At the HSE06 hybrid DFT level, orthorhombic C2 Ti1 W2 (space group Immm) shows a unit-cell volume (Z = 2) of 115.9 Å³ and a volume per atom of 11.59 Å³.
At the r2SCAN meta-GGA level, NiRhBi6 (space group Pmc21) shows a unit cell volume of 444.5 Å³ and a number of atoms in the cell of 16.
According to r2SCAN meta-GGA, MnP-type PdSi (space group Pnma) has a unit-cell volume of 118.1 Å³ and a number of atoms in the cell of 8.
At the HSEsol level, monoclinic Al1 Cs23 Se36 Th12 (space group Cm) shows a volume of the conventional unit cell of 5332 Å³ and a number of formula units Z of 2.
According to MACE-MPA-0 (machine-learned potential), triclinic Nb4 W1 (space group P-1) has a cell volume V (Z = 1) of 88.78 Å³.
According to PET-OMat (a learned potential that was trained on PBE), at its own relaxed structure and not DFT's, orthorhombic Ce1 Si1 (space group Pnma) has a unit cell volume of 186.2 Å³ and a number of atoms in the cell of 8.
According to rev-vdW-DF2, tetragonal O6 Pb3 Ti1 (space group I4mm) has a volume of the conventional unit cell (Z = 2) of 305.0 Å³ and a volume per atom of 15.25 Å³.
At the GGA-PBEsol level, monoclinic ordered In2Si0.5Ge0.5O (space group C2) shows a unit-cell volume of 341.0 Å³, a number of atoms in the cell of 16 and a volume per atom of 21.31 Å³.
At the HSE06 hybrid DFT level, rhombohedral Ir1 La3 O6 (space group R-3) shows a unit cell volume (hexagonal axes, Z = 6) of 923.4 Å³ and a volume per atom of 15.39 Å³.
According to r2SCAN meta-GGA, monoclinic C1 Cr1 Ta1 (space group Cm) has a unit cell volume of 229.0 Å³ and a number of atoms in the cell of 18.
According to r2SCAN+U, orthorhombic SmCrO3 has a unit cell volume (20 atoms) of 226.4 Å³.
At the r2SCAN+D4 level, orthorhombic C2 N2 S1 (space group Cmce) shows a cell volume V (Z = 8) of 784.0 Å³ and a volume per atom of 19.60 Å³.